Simulation summary

r2SCAN predicts that Li$_2$BaCu (P$\bar{6}$m2, no. 187) has a unit-cell volume (Z = 3) of 358.7 Å³.
MACE-MPA-0 (machine-learned potential) gives Ta$_4$MnS$_8$ (P6$_3$/mmc, no. 194) (remark: not the ground state) a volume of the unit cell of 477.3 Å³ and a number of atoms in the cell of 26.
r2SCAN gives Cu$_2$In (Fd$\bar{3}$m, no. 227) a unit cell volume (Z = 8) of 350.6 Å³.
r2SCAN predicts that W$_2$MoCo$_3$ (Pmm2, no. 25) has a unit-cell volume of 77.84 Å³ and a number of atoms in the cell of 6.